BiPS4 (space group Ibca), interstitial S; r2SCAN+rVV10 with HSE06 band edges; (+2/0) charge transition level above the VBM 1.23 eV; (+2/0) charge transition level below the CBM 1.05 eV; (0/-2) charge transition level above the VBM 2.11 eV; (0/-2) charge transition level below the CBM 0.18 eV
tetragonal B2 C1 S1 (space group I-42d), C vacancy; r2SCAN with HSE06 band edges (remark: further charges may be stable); (+2/0) charge transition level above the VBM 1.03 eV; (+2/0) charge transition level below the CBM 1.19 eV; acceptor ionization energy (0/-1) 1.85 eV; (0/-1) charge transition level below the CBM 0.37 eV; (-1/-2) charge transition level above the VBM 2.22 eV; (-1/-2) charge transition level below the CBM 0.00 eV